Computed values

When Sc8Se3S4 [C2/m] is calculated with r2SCAN, the ε_1 at 633 nm is -6.7 and the imaginary part of the relative permittivity at 633 nm is 8.7. We ran r2SCAN on Y2ScMgO [P4/mmm] and found that its ε_1 at 633 nm is 0.64 and its imaginary part of the relative permittivity at 633 nm is 19.